{"compound": "Ta4Zn3", "space_group": "#191", "system": "(0001) surface, 3 Zn termination above Ta and, on the other side, Ta termination above 2 Ta", "method": "r2SCAN", "mean specific surface energy [J/m^2]": 2.48, "half the trace of the mean surface stress tensor (tensile positive) [N/m]": 2.5}
{"compound": "MgO4Zn3", "space_group": "#8", "method": "B3LYP", "remark": "without LO-TO splitting", "highest phonon wavenumber at q = 0 (without LO–TO splitting) [1/cm]": 545}
{"compound": "Ag2O8Rh3", "space_group": "#12", "method": "r2SCAN", "ΔH_f [eV per atom]": -0.61}
{"compound": "Cl8EuFe2", "space_group": "#13", "method": "r2SCAN+U+rVV10", "average Bader volume per Eu atom [Å³]": 18.7, "average Bader volume per Fe atom [Å³]": 11.1, "average Bader volume per Cl atom [Å³]": 31.0}
{"compound": "Br4CuNa3", "space_group": "#121", "method": "r2SCAN+rVV10", "m_e* (DOS) [mₑ]": 0.36, "conduction-band effective DOS at room temperature [cm⁻³]": 5.4e+18, "E_CB2 − E_CB1 [eV]": 1.76, "hole effective mass m_h* [mₑ]": 46, "hole DOS mass m_dh [mₑ]": 33, "hole effective density of states (Nv) at room temperature [cm⁻³]": 4.8e+21}
{"compound": "TaSi2(10-11) [P6422]/InNbO4(010) [P2/c] interface", "method": "r2SCAN+rVV10", "shortest interatomic distance across the interface [Å]": 1.70, "interface dipole [eV]": 0.71}
{"compound": "C15H14Br2N2O3", "space_group": "#2", "method": "r2SCAN+rVV10", "m_e* (DOS) [mₑ]": 7.3, "conduction-band effective DOS at room temperature [cm⁻³]": 4.9e+20, "E_CB2 − E_CB1 [eV]": 0.04, "hole effective mass m_h* [mₑ]": 5.5, "hole DOS mass m_dh [mₑ]": 5.3, "hole effective density of states (Nv) at room temperature [cm⁻³]": 3e+20}
{"compound": "Na3Zn2PtO6", "space_group": "C2/m", "method": "r2SCAN", "net magnetization [Bohr magnetons per atom]": 0.08}